Calculated properties

orthorhombic HfSnSe3 (space group Pnma)
functional: r2SCAN+rVV10
calculated smallest direct gap: 1.02 eV
calculated band gap with SOC: 0.99 eV